r2SCAN+U run on PbNiUO6 in P312 finished: net moment = 0.00 μB per atom
r2SCAN meta-GGA run on Yb6RuO12 in R-3 finished: net moment = 0.53 μB per atom